## LaAg₄Ga₂ in Cmmm, orthorhombic
Meep, on r2SCAN results
wire-grid extinction ratio at 193 nm: 9.8 dB
wire-grid transmittance at 193 nm: 25 %

## Ba9In3O2 in P-3m1
Meep, on r2SCAN results
wire-grid extinction ratio at 193 nm: -1.4 dB
wire-grid transmittance at 193 nm: 11 %

## Ru₄GaGe₃ in R3, rhombohedral, gap: HSE06, wavelength: 193, period: 100, width: 30, height: 150
Meep, on r2SCAN+rVV10 results
wire-grid extinction ratio at 193 nm: 27.8 dB
wire-grid transmittance at 193 nm: 31 %

## CsCl-type indium monotelluride
Meep, on r2SCAN results
wire-grid extinction ratio at 193 nm: 11.8 dB
wire-grid transmittance at 193 nm: 28 %